DFT results

According to HSE, alpha-CoI2 has a magnitude of the largest Co magnetic moment within atomic spheres of 2.64 μ_B and a magnitude of the largest I magnetic moment within atomic spheres of 0.11 μ_B.